| Crystal | Symmetry | Case | Functional | Remark | Result |
|---|---|---|---|---|---|
| C3H5N2O4PZn | P21/c | - | r2SCAN + spin-orbit coupling | - | r2SCAN gap with the coupling 5.10 eV |
| CoSi<sub>2</sub> (cobalt disilicide) | No. 140 | - | SevenNet-0 (machine-learned potential) | without LO-TO splitting | highest zone-center phonon 303 cm-1 |
| MgCu5Au6 | Immm | - | DFT (r2SCAN) | - | resistivity times mean free path along worst axis 10.0 ×10⁻¹⁶ Ω m² |
| tetradymite-type Sb<sub>2</sub>Te<sub>2</sub>Se | - | 121Sb Mössbauer spectrum | r2SCAN+rVV10 | - | isomer shift against InSb (Sb) -6.54 mm/s |
| Si4O7 | C2/c | - | DFT (r2SCAN) | - | shear modulus 75 GPa; Young's modulus 186 GPa |
| TaRu<sub>2</sub>Rh | No. 123 | - | DFT (r2SCAN) | - | field gradient Vzz (Ta) -1.48 ×10²¹ V/m²; field gradient's asymmetry (Ta) 0.00; quadrupole coupling size (Ta) 113 MHz; highest NQR line (Ta) 24.3 MHz; field gradient Vzz (Ru) -1.34 ×10²¹ V/m²; field gradient's asymmetry (Ru) 0.23 |
| MgSn<sub>2</sub>Se<sub>4</sub> | No. 12 | - | r2SCAN+rVV10 | - | energy above hull 95 meV/atom; cohesive energy 3.45 eV/atom; density 5.48 g/cm³; formation energy with spin-orbit coupling -0.647 eV/atom |
| Bi2ZnCrO6 | P1 | - | r2SCAN+U | - | elastic constant (C11) 206 GPa; elastic constant (C12) 57.1 GPa; elastic constant (C13) 78.3 GPa; elastic constant (C22) 198 GPa; elastic constant (C23) 68.3 GPa; elastic constant (C33) 87.1 GPa |
| La<sub>2</sub>Pt<sub>5</sub>Zn<sub>5</sub> | No. 47 | - | DFT (r2SCAN) | - | states at the Fermi level 0.42 per eV per atom |
| CsTlSb | No. 2 | - | r2SCAN+rVV10 | - | field gradient Vzz (Cs) -3.96 ×10²¹ V/m²; field gradient's asymmetry (Cs) 0.87; quadrupole coupling size (Cs) 0.328 MHz; highest NQR line (Cs) 0.065 MHz; field gradient Vzz (Tl) 16.8 ×10²¹ V/m²; field gradient's asymmetry (Tl) 0.81 |
| KGaAs<sub>2</sub>O<sub>7</sub> | No. 2 | - | DFT (r2SCAN) | - | mean Bader charge (K) 0.89 e; mean Bader charge (Ga) 2.11 e; mean Bader charge (As) 2.83 e; mean Bader charge (O) -1.24 e |
| MgMnTe2 | R3m | - | r2SCAN+rVV10 | - | hole mass (in the ab plane) 0.63 m_e; hole mass (along c) 20 m_e |
| La<sub>3</sub>BO<sub>3</sub>N<sub>2</sub> | No. 62 | substitutional fluorine on the oxygen site, site 4c at 0.47 0.25 0.11 | r2SCAN with HSE06 band edges | further charges may be stable | transition level above valence band (+1/0) 2.13 eV; transition level below conduction band (+1/0) 0.02 eV |
| Pd<sub>3</sub>Sn<sub>2</sub>Sb | No. 63 | - | DFT (r2SCAN) | - | mean Bader basin volume (Pd) 19.3 Å³; mean Bader basin volume (Sn) 20.6 Å³; mean Bader basin volume (Sb) 22.4 Å³ |
| BiAuOS | No. 12 | conduction-band electrons | r2SCAN + spin-orbit coupling | The undoped crystal's own electrons and holes change the coefficient by 10 μV/K or more up to 10¹⁹ per cm³ at 300 K, up to 10²⁰ at 600 K and up to 10²⁰ at 900 K, and the second set's often at heavier doping and lower temperature too. Those values, of which some even have their sign reversed, hang on the overlap, and on giving electrons and holes the same relaxation time. r2SCAN can close a real gap. HSE06 gives these bands a gap of 0.03 eV | Seebeck coefficient at 900 K (doping 1e+18 per cm³) 45 μV/K; Seebeck coefficient at 900 K (doping 1e+19 per cm³) 40 μV/K; Seebeck coefficient at 900 K (doping 1e+20 per cm³) -13 μV/K |
| C<sub>15</sub>H<sub>16</sub>FeO<sub>2</sub> | No. 4 | - | r2SCAN+rVV10 | - | electron effective mass 8.70 m_e |
| Na3Ga(SO4)3 | R-3 | - | DFT (r2SCAN) | - | energy above hull 0.0 meV/atom; cohesive energy 4.41 eV/atom; density 3.07 g/cm³ |
| Hf3Zr2Sn2 | C2/m | - | DFT (r2SCAN) | - | states at the Fermi level per eV per atom of its element (Hf 5d) 0.98; states at the Fermi level per eV per atom of its element (Zr 4d) 0.69; states at the Fermi level per eV per atom of its element (Sn 5s) 0.031; states at the Fermi level per eV per atom of its element (Sn 5p) 0.15 |
| Sc3S2 | R-3m | - | DFT (r2SCAN) | - | resistivity times mean free path, ρλ (along c) 20.51 10⁻¹⁶ Ω m² |
| CaHfAs2 | R-3m | - | DFT (r2SCAN) | - | mean Bader charge (Ca) 1.41 e; mean Bader charge (Hf) 1.89 e; mean Bader charge (As) -1.65 e |
| UB2O6 | C2/c | sheet, 2 layers | r2SCAN+D3(BJ) | - | calculated smallest direct gap 2.853 eV |
| Na4Mg2CrSiO8 | P1 | element: Cr | PBEsol+U+V | - | mean U by linear response 6.11 eV; mean V to the ligands by linear response 1.70 eV; d share of the valence-band top by PBEsol+U+V 32 % |
| Ti<sub>2</sub>TcRu | No. 225 | - | DFT (r2SCAN) | - | formation energy -0.70 eV/atom |
| trigonal HfS<sub>2</sub> (0001)/tetragonal Ba<sub>4</sub>Sb<sub>2</sub>O (001) junction | - | - | r2SCAN+rVV10 | - | work of separation 0.56 J/m²; shortest distance across 3.08 Å; interface dipole 1.51 eV |
| Nb<sub>6</sub>Mo<sub>4</sub>CoRu | No. 139 | - | HISS | - | volume 16.1 Å³/atom |
| Y<sub>6</sub>C<sub>4</sub>Te | No. 63 | - | DFT (r2SCAN) | - | formation energy -0.63 eV/atom |
| InGaN<sub>2</sub> | No. 122 | nitrogen interstitial | r2SCAN with HSE06 band edges | further charges may be stable | transition level below conduction band (+3/+2) 1.45 eV; transition level above valence band (+2/+1) 0.57 eV; transition level below conduction band (+2/+1) 0.93 eV |
| C<sub>15</sub>H<sub>12</sub>N<sub>6</sub>OPbS<sub>2</sub> | No. 2 | - | r2SCAN+rVV10 | - | nearest neighbours (N–H) 1.04 Å; nearest neighbours (C–H) 1.08 Å; nearest neighbours (C–N) 1.18 Å; nearest neighbours (C–O) 1.24 Å; nearest neighbours (C–C) 1.39 Å; nearest neighbours (C–S) 1.62 Å |
| Rb2CdSnTe4 | I-42m | - | PET-OMAD-S (machine-learned potential) | - | elastic constant C44 8.25 GPa; Poisson's ratio (Hill average) 0.238; longitudinal speed of sound in a polycrystal 2.308 km/s; transverse speed of sound in a polycrystal 1.354 km/s; elastic Debye temperature 136.4 K |
| Au<sub>4</sub>GaSb | No. 2 | - | DFT (r2SCAN) | - | width of hyperbolic range 0.00 eV; mean interband ε2 from 800 to 2500 nm 56 |
| Ra2MnMoO6 | Fm-3m | - | r2SCAN+U shifted to the HSE06 gap | - | direct absorption at 589 nm 0.00 per μm; efficiency of an ideal solar cell 0.5 μm thick by direct absorption 4.5 % |
| Cr<sub>2</sub>TiSe<sub>4</sub> | No. 12 | - | DFT (r2SCAN) | - | bulk over shear modulus 1.66; longitudinal sound speed 4.91 km/s; transverse sound speed 2.84 km/s; mean sound speed 3.15 km/s; Debye temperature 344 K; minimum lattice thermal conductivity 0.79 W/(m K) |